We ran r2SCAN on Ba3Mg4Ag2 (C2/m, no. 12) and found that its interband ε2 at 0.5 eV is 68, its interband ε2 at 0.75 eV is 38, its interband ε2 at 1 eV is 29, its interband ε2 at 1.25 eV is 25, its interband ε2 at 1.5 eV is 18 and its interband ε2 at 2 eV is 10.

We ran r2SCAN on Mg8Ga2Ge (C2/m, no. 12) and found that its interband ε2 at 0.5 eV is 49, its interband ε2 at 0.75 eV is 42, its interband ε2 at 1 eV is 38, its interband ε2 at 1.25 eV is 38, its interband ε2 at 1.5 eV is 42 and its interband ε2 at 2 eV is 35.

We ran r2SCAN on V4SiC2P (P-6m2, no. 187) and found that its interband ε2 at 3 eV is 13 and its interband ε2 at 5 eV is 13.

We ran r2SCAN on LuNi4P2 (P4_2/mnm, no. 136) and found that its interband ε2 at 3 eV is 9.7 and its interband ε2 at 5 eV is 7.4.